First-principles data

ZnZr₈N₄ [I4/m, tetragonal] by DFT-r2SCAN => real part ε1 of the complex permittivity for 633 nm light 0.29, absorptive part ε2 of the complex permittivity for 633 nm light 19
Ta₄InSnC₂ [P6̄m2, hexagonal] by DFT-r2SCAN => ρ × λ (worst axis) 59.5 ×10⁻¹⁶ Ω m²
CrPt₃ [Pm3̄m, cubic], on the lattice of CrAu3 by optB88-vdW+SOC => electronic density of states near the Fermi level (within about 0.2 eV) 1.544 states/eV per atom, largest local magnetic moment (spin contribution) 3.061 μ_B, largest absolute orbital contribution to an atom's magnetic moment 0.191 μ_B [experiment: unstrained CrPt3 (Pm-3m): ordered moment 2.22 μB (for Cr, 300 K, ordered alloy)]
Cd₄B₆O₁₃ [I4̄3m, cubic] by DFT-HSE06 => calculated electronic band gap 4.20 eV
amorphous Si74Y26 oxide by r2SCAN+rVV10 (remark: a learned potential made the glass) => average Born effective charge of O -1.77 e, average Born effective charge of Si 3.23 e, average Born effective charge of Y 3.52 e
C₁₄H₁₄CuN₄O₈ [P1̄, triclinic] by r2SCAN+rVV10 => n-type DOS effective mass 13 mₑ, effective density of states at the conduction band edge at room temperature 1.2e+21 cm⁻³, energy of the next same-spin conduction band above the lowest conduction band 1.73 eV, energy separation to the opposite-spin conduction band minimum 1.78 eV, mh* 11 mₑ, hole density-of-states effective mass 6.5 mₑ
GeSbTe₃ [P2₁/m, monoclinic], at 1 GPa by rVV10 (remark: doubtful) => electronic density of states near the Fermi level (within about 0.2 eV) 0.628 states/eV per atom
I-42m Cu2HgSiTe4(001) on Pbcm CaNb2O4(100) by r2SCAN+rVV10 => work of separation W_sep 1.13 J m-2, shortest interfacial contact distance 2.67 angstrom, interface dipole potential step ΔV 0.71 eV